Simulation summary

Formula, Symmetry, Method, Result
Co3NiSe4S4, C2/m, rVV10, cell volume V (24 atoms) 416.5 Å³
AlAgPtRu2, No. 107, PBEsol, cell volume V (10 atoms) 143.2 Å³; volume per atom 14.32 Å³
Ca3Au2, P-3m1, LDA, cell volume V 128.3 Å³; number of atoms in the cell 5
SnPtIrSiSb, No. 129, r2SCAN+rVV10, cell volume V (Z = 2) 198.0 Å³; volume per atom 19.80 Å³
TaAl2C2, No. 71, r2SCAN, cell volume V 118.5 Å³; number of formula units Z 2
ZrCaO2F2, No. 160, SevenNet-0 (machine-learned potential), cell volume V (hexagonal axes) 230.4 Å³; number of atoms in the cell 18
V2ThBaO8, No. 164, r2SCAN, cell volume V (12 atoms) 220.8 Å³
TaSbO5, No. 107, PBEsol, cell volume V (14 atoms) 259.7 Å³
Pb4Cd2Te3Se3, C2, vdW-DF-C09, cell volume V 704.4 Å³; number of formula units Z 2; volume per atom 29.35 Å³
CaMg2Cu4, I4/mmm, r2SCAN, cell volume V 235.5 Å³; number of formula units Z 2; volume per atom 16.82 Å³
La3NbSb5, P63/mcm, r2SCAN+rVV10, cell volume V (18 atoms) 497.5 Å³; volume per atom 27.64 Å³
rock-salt NaBr, Fm-3m, PBEsol, cell volume V 209.0 Å³; number of formula units Z 4; volume per atom 26.13 Å³
Zn4Cu2Ag, No. 139, vdW-DF2, cell volume V (14 atoms) 231.3 Å³
Ag2RuFeO8, No. 82, SevenNet-0 (machine-learned potential), cell volume V (24 atoms) 298.2 Å³
VLaF7, No. 14, r2SCAN+U+rVV10, cell volume V (36 atoms) 493.6 Å³
B2 AgMg, -, BLYP, cell volume V (Z = 1) 38.56 Å³
simple cubic As, -, r2SCAN, cell volume V (1 atom) 19.82 Å³
MgZn5Te6, P3m1, LDA, cell volume V 332.6 Å³; number of atoms in the cell 12
Na2O, Pnma, MACE-MPA-0 (machine-learned potential), cell volume V (Z = 4) 165.4 Å³
KRbS3, No. 36, r2SCAN, cell volume V (20 atoms) 575.3 Å³
Si, No. 12, PBEsol, cell volume V 332.6 Å³; number of atoms in the cell 16
Hf5H3, No. 166, PBEsol, cell volume V (hexagonal axes) 689.8 Å³; number of atoms in the cell 48
Ca3Mg, Cmcm, r2SCAN, cell volume V 609.4 Å³; number of formula units Z 4; volume per atom 38.09 Å³
TeS2, No. 19, rev-vdW-DF2, cell volume V 326.1 Å³; number of formula units Z 4; volume per atom 27.18 Å³